{"compound": "Hg", "space_group": "P6/mmm", "system": "(0001) surface, ending in half a plane of Hg over 2 Hg", "method": "r2SCAN", "surface energy [J/m²]": 0.2}
{"compound": "orthorhombic Ba2Sb2O7", "space_group": "Imma", "method": "r2SCAN", "electron density of states mass [m_e]": 0.35, "effective density of conduction states at 300 K [per cm³]": 5.1e+18, "distance to the next conduction band [eV]": 2.68, "hole mass [m_e]": 1.9, "hole density of states mass [m_e]": 3.2, "effective density of valence states at 300 K [per cm³]": 1.4e+20}
{"compound": "hexagonal NaBeP", "space_group": "P-6m2", "method": "PBEsol", "lowest optical phonon at the zone centre (negative if imaginary) [cm⁻¹]": 148.9}
{"compound": "orthorhombic Mn7Ge", "space_group": "Imm2", "method": "r2SCAN", "volume [Å³ per atom]": 14}
{"compound": "ζ′-Au5Sn", "system": "+3% shear strain between [0001] and [1-100]", "method": "r2SCAN", "reflectance at 589 nm [%]": 72.11, "refractive index at 589 nm": 1.710, "extinction coefficient at 589 nm": 4.146, "refractive index at 193 nm": 1.491, "extinction coefficient at 193 nm": 1.681}
{"compound": "monoclinic Mg8PtAg2", "space_group": "C2/m", "method": "r2SCAN", "interband ε2 (3 eV)": 6.5, "interband ε2 (5 eV)": 1.9}
{"compound": "rhombohedral RbHS (11-20) surface", "space_group": "R3m", "system": "7.7 Å film", "method": "r2SCAN+D3(BJ)", "surface ionization energy [eV]": 4.7}
{"compound": "monoclinic Li3Mn2PuSe6", "space_group": "C2/m", "method": "r2SCAN", "volume [Å³ per atom]": 21}